Simulation summary

Ba-Ag-In-Ga compound BaAgInGa<sub>2</sub> (Imm2, #44)
functional: vdW-DF-cx
volume of the conventional unit cell: 244.9 Å³
number of formula units Z: 2

Sc3IrGa2Al3 (P-62m)
functional: AM05
conventional cell volume (9 atoms): 155.5 Å³

aluminum indium nitride AlIn<sub>2</sub>N<sub>3</sub> (Cc, #9)
functional: PBEsol
unit cell volume (24 atoms): 326.1 Å³

Sc-Ta-Ir-Pt compound ScTa<sub>3</sub>Ir<sub>2</sub>Pt<sub>2</sub> (Pmmm, #47)
functional: PBE
conventional cell volume: 131.5 Å³
number of formula units Z: 1

La-Co compound LaCo (Cmcm, #63)
functional: MACE-MPA-0 (machine-learned potential)
unit-cell volume: 179.5 Å³
number of atoms in the cell: 8
volume per atom: 22.44 Å³

Ti3Hg2C2 (R-3m)
functional: r2SCAN
conventional cell volume (hexagonal axes, Z = 3): 302.0 Å³

Tl<sub>2</sub>BrCl (P4/mmm, #123)
functional: r2SCAN+rVV10
conventional cell volume: 136.8 Å³
number of atoms in the cell: 4
volume per atom: 34.20 Å³

scandium nickel selenide Sc<sub>2</sub>Ni<sub>2</sub>Se<sub>7</sub> (Fd-3m, #227)
functional: r2SCAN
conventional cell volume (88 atoms): 1806 Å³

15R-ZnS (R3m, #160)
functional: PBEsol
unit-cell volume (hexagonal axes, 30 atoms): 577.2 Å³

L21 Cu<sub>2</sub>CoSn
functional: PBEsol
volume of the unit cell (16 atoms): 213.0 Å³
volume per atom: 13.31 Å³

sodium barium bromide Na<sub>2</sub>Ba<sub>5</sub>Br<sub>12</sub> (C2/m, #12)
functional: r2SCAN+rVV10
unit-cell volume: 1412 Å³
number of formula units Z: 2

TaNiGe2 (P4/mmm)
functional: mBEEF
cell volume V: 56.60 Å³
number of formula units Z: 1